Formula  Space group  Method  Result
rock-salt CaTe  Fm-3m  HSE06+D3  unit cell volume 243.9 Å³; number of atoms in the cell 8
rhombohedral potassium copper phosphide (KCu$_2$P)  #166  DFT-HSE06  unit cell volume (hexagonal axes) 621.8 Å³; number of atoms in the cell 24
damiaoite (PtIn$_2$)  -  PET-OMAD-S (machine-learned potential)  unit cell volume (Z = 4) 259.0 Å³; volume per atom 21.58 Å³
Mo  Fd-3m  DFT-HSE06  unit cell volume 383.0 Å³; number of atoms in the cell 24
rhombohedral Cu$_2$MgAl$_3$PS$_5$  #160  DFT-r2SCAN  unit cell volume (hexagonal axes, 36 atoms) 674.6 Å³
RhCuSi  Pnma  DFT-PBEsol  unit cell volume 157.0 Å³; number of atoms in the cell 12
calcite-type InBO$_3$  -  DFT (LDA)  unit cell volume (hexagonal axes) 309.2 Å³; number of atoms in the cell 30
ZrScTi2Ni8Al4  I4/mmm  PET-OMat-S (machine-learned potential)  unit cell volume (32 atoms) 429.2 Å³